Computed values

LiNO₃·3H₂O in #63, holes by r²SCAN + SOC (remark: The holes are so heavy that they may hop rather than move in bands, which the calculation assumes) => S (600 K, doping 1e+18 cm⁻³) 812 μV/K, S (600 K, doping 1e+19 cm⁻³) 614 μV/K, S (600 K, doping 1e+20 cm⁻³) 416 μV/K, S (600 K, doping 1e+21 cm⁻³) 214 μV/K
RbCaFe₄As₄ (rubidium calcium iron arsenide) in #123 by r2SCAN => modulus of the calcium nuclear quadrupole coupling e²Qq/h 0.432 MHz, highest pure quadrupole resonance frequency of calcium 0.090 MHz, main component V_zz of the EFG tensor at Fe -4.12 ×10²¹ V/m², asymmetry parameter of the electric field gradient at Fe 0.54
Dy₃Sc₂S₇ (dysprosium scandium sulfide) in #12 by r2SCAN => average Dy Bader charge 1.93 e, average Sc Bader charge 1.82 e, average S Bader charge -1.35 e
rock-salt calcium sulfide, holes by r²SCAN + SOC => (S²σ/τ)_max at T = 300 K subject to abs(S) ≥ 100 μV/K 9.0 ×10¹⁰ W/(m K² s)
Na2NiF4 in Pbca by r²SCAN+U => calculated minimum vertical gap between the valence and conduction bands 5.19 eV
ordered Mg₀.₂₅Zn₀.₇₅S in #121 by r2SCAN => average Bader volume per Mg atom 6.2 Å³, average Bader volume per Zn atom 13.3 Å³, average Bader volume per S atom 29.1 Å³
CaLaS₂ (calcium lanthanum sulfide) in #123 by r2SCAN => e-ph resistivity at 300 K (I ∥ ab) 14.73 micro-ohm cm, c-axis electron-phonon resistivity at 300 K 16.11 micro-ohm cm, electron-phonon coupling strength λ 0.220, electron mean free path at 300 K 12.97 nm
intermetallic VZn₅ in #10, using the ZrZn₅ cell parameters by PET-OMat-S (machine-learned potential) (remark: without LO-TO splitting) => top zone-centre optical mode 191 cm^-1
Sc4AgAl3 in Pmmm by r2SCAN => single-crystal elastic constant C11 102 GPa, single-crystal elastic constant C12 74.2 GPa, single-crystal elastic constant C13 72.7 GPa, single-crystal elastic constant C22 167 GPa, single-crystal elastic constant C23 6.2 GPa, single-crystal elastic constant C33 171 GPa
CsK₂Cd₂Cl₇ (cesium potassium cadmium chloride) in #139 by r²SCAN+rVV10 => energy above the ground-state hull 25 meV/atom, cohesive energy per atom 3.10 eV atom⁻¹, crystallographic density D_x 3.27 g/cm³
intermetallic VFeCoSn in #216 by r2SCAN => V 3d contribution to N(E_F) in states per eV per V atom 0.57, Fe 3d contribution to N(E_F) in states per eV per Fe atom 0.62, Co 3d contribution to N(E_F) in states per eV per Co atom 0.47, Sn 5s contribution to N(E_F) in states per eV per Sn atom 0.005, Sn 5p contribution to N(E_F) in states per eV per Sn atom 0.082
BaAgIrF6 in P312 by r2SCAN => main component V_zz of the EFG tensor at Ag 5.43 ×10²¹ V/m², asymmetry parameter of the electric field gradient at Ag 0.00, main component V_zz of the EFG tensor at Ba -0.122 ×10²¹ V/m², asymmetry parameter of the electric field gradient at Ba 0.00, modulus of the barium nuclear quadrupole coupling e²Qq/h 0.695 MHz, highest pure quadrupole resonance frequency of barium 0.347 MHz
intermetallic HfNbMn₂ in #123 by r2SCAN => plasma energy ħω_p 2.86 eV, Fermi velocity v_F (rms) 3.19 ×10⁵ m/s, ρ_0 × λ 21.9 ×10⁻¹⁶ Ω m², lowest free-carrier plasma energy 2.02 eV, maximum Drude plasma frequency 3.20 eV, resistivity scaling figure of merit ρλ for the best axis 18.7 ×10⁻¹⁶ Ω m²
LaCu₇O₁₂ (lanthanum copper oxide) in #204 by r2SCAN => energy above the ground-state hull 4 meV/atom, cohesive energy per atom 4.30 eV atom⁻¹, crystallographic density D_x 6.65 g/cm³
CaTiF6 in Fm-3m, +1% uniaxial strain along [110] by PBEsol => wavenumber of the lowest-lying optical phonon at the Brillouin zone centre (negative if imaginary) 21.31 cm^-1, mean high-frequency relative permittivity 2.153, orientationally averaged refractive index in the long-wavelength limit 1.467
Ti3Cu4 on AlP(110) by r²SCAN with HSE06 band edges (remark: this method failed its lab check) => barrier height Φ_Bn 0.38 eV, barrier height Φ_Bp 1.87 eV
CrLiGeTe₃ in #11 by r²SCAN+rVV10 shifted to the HSE06 gap => long-wavelength refractive index 3.75, optical permittivity ε_opt 14.1, refractive index n (λ = 589 nm) 4.22, long-wavelength birefringence 0.748, refractive-index anisotropy at 589 nm 0.780, photon energy at which the direct absorption coefficient reaches 1 μm⁻¹ 1.17 eV
ordered MgS₀.₂Se₀.₈ in #160 by r2SCAN => wavenumber of the lowest-lying optical phonon at the Brillouin zone centre (negative if imaginary) 38.26 cm^-1, mean high-frequency relative permittivity 4.152, orientationally averaged refractive index in the long-wavelength limit 2.038, signed birefringence (n_ε − n_ω) -0.002
intermetallic Fe₂Co₅Ir in #139 by r2SCAN => shear elastic modulus 102 GPa, modulus of elasticity 265 GPa, negative ratio of transverse to axial strain 0.30, crystallographic density D_x 10.6 g/cm³, bulk modulus B 217 GPa, Ranganathan–Ostoja-Starzewski anisotropy index 1.9
Zr₃Ti₂TaN₆ (zirconium titanium tantalum nitride) in #12 by r2SCAN => worst-axis resistivity scaling figure of merit ρ_0 × λ 7.53 ×10⁻¹⁶ Ω m²
SbTe in #164, n-type carriers by r²SCAN + SOC (remark: The undoped crystal's own electrons and holes change the coefficient by 10 μV/K or more up to 10¹⁹ per cm³ at 300 K, up to 10²⁰ at 600 K and up to 10²⁰ at 900 K, and the second set's often at heavier doping and lower temperature too. Those values, of which some even have their sign reversed, hang on the overlap, and on giving electrons and holes the same relaxation time. r2SCAN can close a real gap. HSE06 gives these bands no gap) => S (300 K, doping 1e+18 cm⁻³) 71 μV/K, S (300 K, doping 1e+19 cm⁻³) 63 μV/K, S (300 K, doping 1e+20 cm⁻³) -44 μV/K, S (300 K, doping 1e+21 cm⁻³) -42 μV/K
Ca(OH)2 on MoO3 by r²SCAN+rVV10 (remark: unreliable, as it has next to no gap) => E_bind 13.7 meV/Å², interlayer separation 1.85 Å
NaTeO2Cl in P21/m by r²SCAN shifted to the HSE06 gap => photon energy at which the direct absorption coefficient reaches 1 μm⁻¹ 4.67 eV, calculated blueshift of the absorption onset from the bandgap 0.37 eV, photon energy at which the direct absorption coefficient reaches 10 μm⁻¹ 4.76 eV, direct absorption coefficient at 589 nm 0.00 per μm, theoretical maximum power conversion efficiency of a 0.5 μm thick solar cell from direct absorption 0.0 %
Sc3Zr3FeBi2 in P-62m by r2SCAN => NN Sc–Fe separation 2.67 Å, NN Zr–Fe separation 3.00 Å, NN Sc–Bi separation 3.03 Å